Calculated properties

PtSn2Ti6 [P-62m, No. 189] / DFT-HSE06 / conventional cell volume: 161.0 Å³ / number of atoms in the cell: 9 / volume per atom: 17.89 Å³